Calculated properties

| crystal | space group | case | theory | result |
|---|---|---|---|---|
| Ta6S | C2/c | at 300 K | r2SCAN meta-GGA | third- to second-order force ratio F_3/F_2 in percent at classical thermal displacements 12; Γ_4ph as a percentage of Γ_total for heat-carrying phonons 3; percentage contribution of tunneling to thermal conductivity 2 |
| VFeCo₂ | No. 123 | - | r2SCAN meta-GGA | ρλ along the worst axis 12.5 ×10⁻¹⁶ Ω m²; degree of transport spin polarisation -61 % |